Simulation summary

monoclinic Zr8C2N (space group C2/m, no. 12), neutral N-site vacancy / r2SCAN / net magnetic moment of the vacancy supercell relative to the pristine supercell: 0.00 μB
orthorhombic BaPt2In5 (space group Immm, no. 71), neutral In-site vacancy / r2SCAN / net magnetic moment of the vacancy supercell relative to the pristine supercell: 0.00 μB